DFT results

C28H28CoN2O6 (space group P-1)
functional: r²SCAN+rVV10
E_VBM − E_VBM(opposite spin): 0.35 eV
energy of the other spin channel's band edge above the conduction band minimum: 0.02 eV

A15 V3Si (space group Pm-3n), neutral V vacancy, V-rich
functional: r2SCAN
energy of formation: 2.4 eV